DFT results

crystal	space group	theory	result
Ba2GeS3F2	Pnma	DFT (r2SCAN)	Fröhlich α (holes) 4.00; hole polaron stabilization energy 139 meV; average LO phonon energy 33 meV
SrLa5F17	P1	DFT (r2SCAN)	Fröhlich α (holes) 9.88; average LO phonon energy 48 meV
ZrSe2S	No. 11	r2SCAN+rVV10 and r2SCAN	Fröhlich α (holes) 0.949; hole polaron stabilization energy 26 meV; hole-polaron mass m_pol 1.8 m₀